We ran PBEsol on SrAg2BiP [I4mm] and found that its unit cell volume (10 atoms) is 233.3 Å³. We ran r²SCAN on Ti2Co3Ag2 [R3m] and found that its cell volume (hexagonal axes) is 304.1 Å³ and its number of formula units Z is 3. When B2 TiRu [Pm-3m] is calculated with PBE, the unit-cell volume (Z = 1) is 29.24 Å³. When Hf2WPt [P4/mmm] is calculated with rSCAN, the cell volume V is 71.88 Å³, the number of atoms in the cell is 4 and the volume per atom is 17.97 Å³.